Simulation summary

Formula, Symmetry, Method, Remark, ⟨vF⟩ [10⁵ m/s]
PbHgTe2, Amm2, SCAN, doubtful, 4.889